DFT results

PBEsol predicts that tetragonal HfAgF$_6$ in P4/mmm (P4/mmm order with 67% unlike pairs) has an energy relative to the Fm-3m order of -25.54 meV/atom.